formula & space group & method & result \\
\hline
pyrite-type PtSb2 & Pa-3 & PET-OMat-S (machine-learned potential) & unit cell volume (12 atoms) 280.8 Å³ \\
NaHClBr & Cm, #8 & DFT-PBEsol & unit cell volume 204.5 Å³; number of formula units Z 2 \\
Na2MnSe4 & I-42d, #122 & DFT-r2SCAN & unit cell volume (Z = 4) 736.1 Å³; volume per atom 26.29 Å³ \\
Ti3CoPd2 & P4/mmm, #123 & MACE-MPA-0 (machine-learned potential) & unit cell volume (6 atoms) 88.67 Å³ \\
Ti3In5 & Cmmm & DFT-r2SCAN & unit cell volume 318.6 Å³; number of atoms in the cell 16; volume per atom 19.91 Å³ \\
Cs2NaBi3 & P63/mmc, #194 & r2SCAN+rVV10 & unit cell volume (12 atoms) 468.5 Å³ \\
Ni2SiAs & Pbca, #61 & DFT-r2SCAN & unit cell volume (Z = 8) 420.8 Å³; volume per atom 13.15 Å³ \\
PbSnS2 & R-3m, #166 & DFT-PBEsol & unit cell volume (hexagonal axes, Z = 3) 295.0 Å³ \\
BaCaPtO3 & C2/m & DFT-r2SCAN & unit cell volume (Z = 4) 370.6 Å³; volume per atom 15.44 Å³ \\
Cr2SeO4F2 & C2/c, #15 & PBE+U & unit cell volume 491.4 Å³; number of atoms in the cell 36 \\
ZrTiO4 (zirconium titanate) & I-4m2, #119 & DFT-PBEsol & unit cell volume 153.4 Å³; number of atoms in the cell 12 \\
La3PoI7 & P3m1 & r2SCAN+rVV10 & unit cell volume (Z = 1) 509.7 Å³; volume per atom 46.34 Å³ \\
CoCuGa2 & I-4m2, #119 & DFT-r2SCAN & unit cell volume 98.78 Å³; number of formula units Z 2; volume per atom 12.35 Å³ \\
Nb3Rh & Pm-3n, #223 & DFT-PBEsol & unit cell volume 133.3 Å³; number of formula units Z 2 \\
Sc3BN4 & P3m1, #156 & DFT-r2SCAN & unit cell volume (8 atoms) 101.0 Å³ \\
NaAgO & F-43m, #216 & DFT-r2SCAN & unit cell volume 174.9 Å³; number of formula units Z 4; volume per atom 14.58 Å³ \\
PbTi2O5 & Pmmn, #59 & DFT-r2SCAN & unit cell volume 220.0 Å³; number of formula units Z 2; volume per atom 13.75 Å³ \\
FrCs4HBr4 & I4/m, #87 & r2SCAN+rVV10 & unit cell volume 898.8 Å³; number of formula units Z 2; volume per atom 44.94 Å³ \\
Hf3GeO8 & C2/m, #12 & DFT-PBE & unit cell volume (24 atoms) 290.1 Å³ \\
Ca4Ga5As & Immm, #71 & DFT-r2SCAN & unit cell volume 475.8 Å³; number of atoms in the cell 20 \\
HgBi2 & P-3m1, #164 & DFT-r2SCAN & unit cell volume 102.0 Å³; number of atoms in the cell 3 \\
PtSnS & R3 & r2SCAN+rVV10 & unit cell volume (hexagonal axes, Z = 12) 693.7 Å³ \\
MoSnO2 & P3m1, #156 & rev-vdW-DF2 & unit cell volume 54.20 Å³; number of atoms in the cell 4 \\
Y2IrCo & P4/mmm, #123 & DFT-PBEsol & unit cell volume (4 atoms) 75.10 Å³ \\
LiSbF6 & Fm-3m & DFT (LDA) & unit cell volume (Z = 4) 448.7 Å³ \\
Pb2Sb2Te5 & P-3m1, #164 & r2SCAN+rVV10 & unit cell volume 300.3 Å³; number of atoms in the cell 9 \\
Ti6Zn2C & P-62m & DFT-HSE06 & unit cell volume 132.4 Å³; number of atoms in the cell 9 \\
Mg15Ti & P-6m2, #187 & DFT-r2SCAN & unit cell volume (Z = 1) 355.0 Å³ \\
V5SiBi2 & I4/mcm, #140 & DFT-PBE & unit cell volume (Z = 4) 522.2 Å³ \\
WMoTe4 & P-6m2, #187 & r2SCAN+rVV10 & unit cell volume 154.9 Å³; number of formula units Z 1 \\
Al2Ge3 & Fmmm, #69 & optB86b-vdW & unit cell volume (Z = 4) 364.3 Å³ \\
Ta2Ti2GeSi & P4mm, #99 & DFT-HSE06 & unit cell volume 94.58 Å³; number of formula units Z 1; volume per atom 15.76 Å³ \\